Computed values

tetragonal Ca1 Ni2 P2 (space group #129) was studied in r2SCAN, where its elastic stiffness C11 equals 191 GPa, its elastic stiffness C12 equals 79.8 GPa, its elastic stiffness C13 equals 95.4 GPa, its elastic stiffness C33 equals 211 GPa, its elastic stiffness C44 equals 66.0 GPa and its elastic stiffness C66 equals 43.9 GPa.

Within r2SCAN, orthorhombic As1 P1 Ru1 (space group #31) is found to have an elastic stiffness C11 of 296 GPa, an elastic stiffness C12 of 44.9 GPa, an elastic stiffness C13 of 118 GPa, an elastic stiffness C22 of 433 GPa, an elastic stiffness C23 of 110 GPa and an elastic stiffness C33 of 367 GPa.

MnOF2 (space group P21/c) was studied in r2SCAN+U, where its elastic stiffness C11 equals 84.9 GPa, its elastic stiffness C12 equals 24.6 GPa, its elastic stiffness C13 equals 23.4 GPa, its elastic stiffness C22 equals 35.4 GPa, its elastic stiffness C23 equals 30.2 GPa and its elastic stiffness C33 equals 75.5 GPa.

monoclinic La1 P1 S4 (space group #11) was studied in r2SCAN+rVV10, where its elastic stiffness C11 equals 61.4 GPa, its elastic stiffness C12 equals 21.9 GPa, its elastic stiffness C13 equals 20.1 GPa, its elastic stiffness C22 equals 71.9 GPa, its elastic stiffness C23 equals 9.8 GPa and its elastic stiffness C33 equals 19.9 GPa.

tetragonal Al4 Co5 Ge1 (space group #123) was studied in r2SCAN, where its elastic stiffness C11 equals 281 GPa, its elastic stiffness C12 equals 139 GPa, its elastic stiffness C13 equals 116 GPa, its elastic stiffness C33 equals 344 GPa, its elastic stiffness C44 equals 122 GPa and its elastic stiffness C66 equals 141 GPa.

monoclinic C3H8CaNO7P (space group #4) was studied in r2SCAN+rVV10, where its elastic stiffness C46 equals -4.7 GPa.

ZnAsF5 (space group C2/c) was studied in r2SCAN, where its elastic stiffness C46 equals -2.2 GPa.

Within r2SCAN, monoclinic Ca8 Mg2 Ni1 (space group #12) is found to have an elastic stiffness C44 of 7.4 GPa, an elastic stiffness C55 of 10.9 GPa, an elastic stiffness C66 of 11.5 GPa, an elastic stiffness C15 of -1.2 GPa, an elastic stiffness C25 of 4.9 GPa and an elastic stiffness C35 of -4.5 GPa.

Within r2SCAN, CsNdNb2O7 (space group Pmc21) is found to have an elastic stiffness C44 of 82.6 GPa, an elastic stiffness C55 of 27.2 GPa and an elastic stiffness C66 of 25.6 GPa.

Within r2SCAN+U, monoclinic Cu1 Mn3 O16 P4 (space group #6) is found to have an elastic stiffness C11 of 134 GPa, an elastic stiffness C12 of 11.6 GPa, an elastic stiffness C13 of 41.3 GPa, an elastic stiffness C22 of 175 GPa, an elastic stiffness C23 of -0.2 GPa and an elastic stiffness C33 of 163 GPa.

Within r2SCAN, tetragonal Au6 In1 Sn1 (space group #139) is found to have an elastic stiffness C11 of 129 GPa, an elastic stiffness C12 of 83.5 GPa, an elastic stiffness C13 of 103 GPa, an elastic stiffness C33 of 223 GPa, an elastic stiffness C44 of 18.7 GPa and an elastic stiffness C66 of 9.1 GPa.

Within r2SCAN, tetragonal Al2 Sc3 (space group #136) is found to have an elastic stiffness C11 of 132 GPa, an elastic stiffness C12 of 52.0 GPa, an elastic stiffness C13 of 47.1 GPa, an elastic stiffness C33 of 134 GPa, an elastic stiffness C44 of 63.3 GPa and an elastic stiffness C66 of 64.6 GPa.